| compound | symmetry | functional | result |
|---|---|---|---|
| Cs3BiF7 | Cm | r2SCAN shifted to the HSE06 gap | absorption coefficient at 589 nm from direct transitions 0.00 per μm |
| NbCs₃Po₄ | I4̄3m, #217 | r2SCAN+rVV10 shifted to the HSE06 gap | absorption coefficient at 589 nm from direct transitions 9.8 per μm; ideal solar cell efficiency η (thickness L = 0.5 μm, direct absorption) 28.8 % |